First-principles data

When orthorhombic tungsten dioxide (WO2) [Pbcn] is calculated with Boltzmann equation in r2SCAN (remark: without scattering by electrons), the ratio of largest to smallest principal lattice thermal conductivity at 300 K from the phonon Boltzmann equation at the r²SCAN level is 1.09, the lattice thermal conductivity along the least conductive direction at 300 K (BTE, r2SCAN) is 19.17 W/m·K and the κl,avg at T = 300 K (r²SCAN) is 20.1 W/m·K.